Computed values

ZnNiP (F-43m)
functional: PBEsol+DMFT
Sommerfeld coefficient γ: 5.112 mJ/(mol K²)

NbSb3O8 (Pc)
functional: r²SCAN
Cv (T = 50 K): 38 J/(mol K)
Cv (T = 100 K): 98 J/(mol K)
Cv (T = 200 K): 185 J/(mol K)
Cv (T = 298 K): 230 J/(mol K)
Cv (T = 600 K): 277 J/(mol K)
Cv (T = 1000 K): 290 J/(mol K)

RuNi5 (Pmmn), (010) surface, 11.2 Å film
functional: PBEsol+DMFT
Sommerfeld coefficient γ: 52.032 mJ/(mol K²)

La2Al3Sn (Pmm2)
functional: r²SCAN
convex hull distance ΔE_hull: 0.0 meV per atom
cohesive energy (E_coh): 4.28 eV atom⁻¹
DOS(EF): 0.41 per eV per atom
Sommerfeld parameter γ from the bare DOS at EF: 5.76 mJ/(mol K²)
mass per unit volume: 5.03 g/cc
E_form (SOC): -0.629 eV atom⁻¹

Sr2Rh2Sn (C2/c)
functional: r²SCAN
convex hull distance ΔE_hull: 0.0 meV per atom
cohesive energy (E_coh): 4.12 eV atom⁻¹
DOS(EF): 0.45 per eV per atom
Sommerfeld parameter γ from the bare DOS at EF: 5.35 mJ/(mol K²)
mass per unit volume: 6.76 g/cc
E_form (SOC): -0.573 eV atom⁻¹

Ta2MoPd (P4/mmm)
functional: PBEsol+DMFT
Sommerfeld coefficient γ: 7.620 mJ/(mol K²)

La3Cu2Zn4 (C2/m)
functional: r²SCAN
convex hull distance ΔE_hull: 35 meV per atom
cohesive energy (E_coh): 3.13 eV atom⁻¹
DOS(EF): 0.62 per eV per atom
Sommerfeld parameter γ from the bare DOS at EF: 13.05 mJ/(mol K²)
mass per unit volume: 6.81 g/cc

Ba2Cr7O14 (R-3m)
functional: r2SCAN+U
convex hull distance ΔE_hull: 33 meV per atom
DOS(EF): 0.13 per eV per atom
Sommerfeld parameter γ from the bare DOS at EF: 6.9 mJ/(mol K²)
mass per unit volume: 5.38 g/cc

MgY3C (Pm-3m)
functional: PBEsol
min. optical phonon freq. at Γ (imag. as negative): 103.8 cm^-1
average linear CTE at 300 K: 8.047 ppm/°C
average Grüneisen parameter at 300 K: 1.007
isobaric heat capacity Cp at T = 300 K: 120.20 J/(mol K)
absolute entropy at 298.15 K: 167.30 J/(mol K)

In3Se4 (R-3m)
functional: r2SCAN+rVV10
vibrational contribution to the entropy at 50 K: 49.0 J/(mol K)
vibrational contribution to the entropy at 100 K: 123.9 J/(mol K)
vibrational contribution to the entropy at 200 K: 228.9 J/(mol K)
vibrational contribution to the entropy at 298 K: 294.7 J/(mol K)
vibrational contribution to the entropy at 600 K: 415.1 J/(mol K)
vibrational contribution to the entropy at 1000 K: 504.0 J/(mol K)

chalcopyrite CdSnSb2
functional: r2SCAN+rVV10
convex hull distance ΔE_hull: 0.0 meV per atom
cohesive energy (E_coh): 2.65 eV atom⁻¹
DOS(EF): 0.001 per eV per atom
Sommerfeld parameter γ from the bare DOS at EF: 0.012 mJ/(mol K²)
mass per unit volume: 5.73 g/cc
E_form (SOC): -0.054 eV atom⁻¹

WPt2Co (Cmcm)
functional: PBEsol+DMFT
Sommerfeld coefficient γ: 16.060 mJ/(mol K²)

ScHfNiSi2 (C2/m)
functional: r²SCAN
convex hull distance ΔE_hull: 0.0 meV per atom
cohesive energy (E_coh): 5.78 eV atom⁻¹
DOS(EF): 0.40 per eV per atom
Sommerfeld parameter γ from the bare DOS at EF: 4.70 mJ/(mol K²)
mass per unit volume: 7.17 g/cc
E_form (SOC): -0.905 eV atom⁻¹

Sc2SbTe (R-3m)
functional: r2SCAN+rVV10
convex hull distance ΔE_hull: 34 meV per atom
cohesive energy (E_coh): 4.68 eV atom⁻¹
DOS(EF): 0.52 per eV per atom
Sommerfeld parameter γ from the bare DOS at EF: 4.88 mJ/(mol K²)
mass per unit volume: 5.59 g/cc
E_form (SOC): -1.248 eV atom⁻¹

NaAlO2 (I-42d)
functional: r2SCAN+rVV10, harmonic
r2SCAN first phonon gap ω_top/ω_bottom (no gap = 1): 1.1
zero-point energy EZP from r2SCAN phonons: 75.9 meV per atom
r2SCAN vibrational entropy at 298 K: 70.8 J/(mol K)
expt.: NaAlO2 (Pna21): standard entropy 70.7 J/(mol K) (298 K)

Rb2SrZn3F12 (R-3m)
functional: r²SCAN
convex hull distance ΔE_hull: 19 meV per atom
cohesive energy (E_coh): 3.72 eV atom⁻¹
DOS(EF): 0.23 per eV per atom
Sommerfeld parameter γ from the bare DOS at EF: 9.7 mJ/(mol K²)
mass per unit volume: 4.17 g/cc

BiFe2OsO8 (Cmmm)
functional: r2SCAN+U
convex hull distance ΔE_hull: 66 meV per atom
DOS(EF): 0.14 per eV per atom
Sommerfeld parameter γ from the bare DOS at EF: 4.0 mJ/(mol K²)
mass per unit volume: 7.70 g/cc
E_form (SOC): -1.346 eV atom⁻¹

amorphous Mo67Si33
functional: r²SCAN
remark: a learned potential made the glass; some cells are partly ordered
Fermi-level density of states: 0.62 per eV per atom
unrenormalized Sommerfeld coefficient γ: 1.8 ×10⁻⁴ k_B/K per atom

Pd2AuSn (Fm-3m)
functional: PBEsol+DMFT
Sommerfeld coefficient γ: 3.364 mJ/(mol K²)

Cu2Hg (Fd-3m)
functional: a learned potential, quasi-harmonic to first order, at constant pressure, without any electrons' part, on a structure that the potential relaxed and DFT didn't
heat capacity at constant pressure at 300 K by a learned potential: 76.2 J/(mol K)

CaZn2(O2)(PO4)2 (C2/c)
functional: r²SCAN
Cv (T = 50 K): 69 J/(mol K)
Cv (T = 100 K): 138 J/(mol K)
Cv (T = 200 K): 216 J/(mol K)
Cv (T = 298 K): 261 J/(mol K)
Cv (T = 600 K): 328 J/(mol K)
Cv (T = 1000 K): 354 J/(mol K)

pseudobrookite Fe2TiO5
functional: r2SCAN+U
vibrational contribution to the entropy at 50 K: 4.8 J/(mol K)
vibrational contribution to the entropy at 100 K: 27.2 J/(mol K)
vibrational contribution to the entropy at 200 K: 85.6 J/(mol K)
vibrational contribution to the entropy at 298 K: 140.0 J/(mol K)
vibrational contribution to the entropy at 600 K: 259.2 J/(mol K)
vibrational contribution to the entropy at 1000 K: 356.0 J/(mol K)
expt.: standard entropy 156.48 J/(mol K) (pseudobrookite, 298 K)

TaSiC2 (R3m)
functional: PBEsol
min. optical phonon freq. at Γ (imag. as negative): 137.2 cm^-1
average linear CTE at 300 K: 2.647 ppm/°C
linear thermal expansivity normal to the c-axis at 300 K: 3.020 ppm/°C
linear thermal expansion coefficient parallel to the c axis at 300 K: 1.900 ppm/°C
average Grüneisen parameter at 300 K: 0.709
isobaric heat capacity Cp at T = 300 K: 68.88 J/(mol K)

BaIn2 (P63/mmc)
functional: r²SCAN
convex hull distance ΔE_hull: 19 meV per atom
cohesive energy (E_coh): 2.91 eV atom⁻¹
DOS(EF): 0.04 per eV per atom
Sommerfeld parameter γ from the bare DOS at EF: 0.27 mJ/(mol K²)
mass per unit volume: 6.12 g/cc

melt-quenched amorphous TiO2-Ga2O3-GeO2-SiO2 (molar ratio 35.1:17:24.6:23.4)
functional: r2SCAN+rVV10
remark: a learned potential made the glass
phonon entropy Sph (T = 300 K): 2.13 k_B per atom
E_ZPE: 81.4 meV per atom

HgMo6S8 Chevrel phase
functional: r²SCAN
convex hull distance ΔE_hull: 37 meV per atom
cohesive energy (E_coh): 4.60 eV atom⁻¹
DOS(EF): 0.55 per eV per atom
Sommerfeld parameter γ from the bare DOS at EF: 19.4 mJ/(mol K²)
mass per unit volume: 6.11 g/cc
E_form (SOC): -0.744 eV atom⁻¹

MgNiP (Pnma)
functional: r²SCAN
convex hull distance ΔE_hull: 23 meV per atom
cohesive energy (E_coh): 3.90 eV atom⁻¹
DOS(EF): 0.42 per eV per atom
Sommerfeld parameter γ from the bare DOS at EF: 3.00 mJ/(mol K²)
mass per unit volume: 4.70 g/cc

Ta2FeMo2Ni (C2/m)
functional: PBEsol+DMFT
Sommerfeld coefficient γ: 16.416 mJ/(mol K²)

Co5Ni3Pt2 (Amm2)
functional: PBEsol+DMFT
Sommerfeld coefficient γ: 190.1 mJ/(mol K²)

BaY2Pt9 (R-3m)
functional: r²SCAN
convex hull distance ΔE_hull: 37 meV per atom
cohesive energy (E_coh): 6.02 eV atom⁻¹
DOS(EF): 0.69 per eV per atom
Sommerfeld parameter γ from the bare DOS at EF: 19.6 mJ/(mol K²)
mass per unit volume: 15.13 g/cc
E_form (SOC): -0.878 eV atom⁻¹

ZrRuSi (Pnma)
functional: PBEsol
min. optical phonon freq. at Γ (imag. as negative): 123.4 cm^-1
average linear CTE at 300 K: 6.133 ppm/°C
average Grüneisen parameter at 300 K: 1.506
isobaric heat capacity Cp at T = 300 K: 68.82 J/(mol K)
absolute entropy at 298.15 K: 83.04 J/(mol K)

Ti2CN (R-3m)
functional: r²SCAN
convex hull distance ΔE_hull: 8 meV per atom
cohesive energy (E_coh): 6.94 eV atom⁻¹
DOS(EF): 0.33 per eV per atom
Sommerfeld parameter γ from the bare DOS at EF: 3.12 mJ/(mol K²)
mass per unit volume: 5.16 g/cc